Simulation summary

Compound  Symmetry  Case  Method  Cubic-to-harmonic force ratio in percent at classical thermal displacements  Percent of heat-carrying phonon scattering due to four-phonon processes  Percent of lattice heat conduction due to interband phonon tunneling
spinel Sc$_2$CdSe$_4$  -  at 600 K  r2SCAN+rVV10  29  19  12
AlGaZn$_3$Se$_6$  #146  at 300 K  r²SCAN  19  8  2
NbRhCa$_2$O$_6$  #14  at 600 K  r²SCAN  22  12  22
Cr2Se3S  P3m1  at 300 K  r2SCAN+rVV10  17  5  0.00